HSE06 hybrid DFT predicts that the zinc–hydrogen complex (Zn_{Ga}–H_{i}) in β-gallium sesquioxide (C2/m) (remark: shallow levels aren't counted) has a highest charge state in which the defect is stable of 1 e and a minimum stable charge of 0 e.

r2SCAN+rVV10 gives Bi2RuO7 (P1) a ρ of 7.77 g/cm³, a formation energy ΔEcp relative to the most competing phases of 34 meV per atom, a cohesive energy of the solid of 4.25 eV/atom and a density of states at the Fermi level of 0.03 per eV per atom.